Within PBEsol+SOC, zinc blende LiI (remark: doubtful: it includes the strain energy of another functional's geometry) is found to have an energy relative to the rocksalt structure of 12.02 meV/atom. Within PBE, zinc blende MgSe in F-43m, no. 216 is found to have an energy relative to the rocksalt structure of -14.56 meV/atom. Within PBE, B1 PbS (geometry optimized from Pmmn) (remark: doubtful: it includes the strain energy of another functional's geometry) is found to have an energy relative to the rocksalt structure of -0.70 meV/atom.